First-principles data

r2SCAN run on monoclinic BiZrS2 (space group C2/c, No. 15) finished: permittivity at 633 nm (ε1) = -0.85, permittivity at 633 nm (ε2) = 7.1
r2SCAN run on HfZr2Si2 (space group P4/mbm) finished: permittivity at 633 nm (ε1) = 5.2, permittivity at 633 nm (ε2) = 20
r2SCAN run on monoclinic Y3Rh4Ga2 (space group C2/m, No. 12) finished: permittivity at 633 nm (ε1) = -1.3, permittivity at 633 nm (ε2) = 17
r2SCAN run on orthorhombic BaCaSn2 (space group Cmcm, No. 63) finished: permittivity at 633 nm (ε1) = 12, permittivity at 633 nm (ε2) = 19
r2SCAN run on orthorhombic YNi6Zn6 (space group Immm, No. 71) finished: permittivity at 633 nm (ε1) = -10, permittivity at 633 nm (ε2) = 19
r2SCAN run on tetragonal Pu2N2Te (space group I4/mmm, No. 139) finished: permittivity at 633 nm (ε1) = 4.6, permittivity at 633 nm (ε2) = 7.0
r2SCAN run on cubic WNi4Pt (space group F-43m, No. 216) finished: permittivity at 633 nm (ε1) = -6.8, permittivity at 633 nm (ε2) = 38
r2SCAN run on orthorhombic Ca2Ag (space group Pnma, No. 62) finished: permittivity at 633 nm (ε1) = -9.5, permittivity at 633 nm (ε2) = 5.2